| compound | space group | functional | states at the Fermi level [per eV per atom] |
|---|---|---|---|
| Sr2CrPt3As4 | No. 115 | r2SCAN meta-GGA | 0.28 |
| Ti6MnIr5 | Cmmm | r2SCAN meta-GGA | 0.73 |
| TiNi14Sn | P4/mmm | r2SCAN meta-GGA | 1.12 |
| TaVGeC | No. 186 | r2SCAN meta-GGA | 0.38 |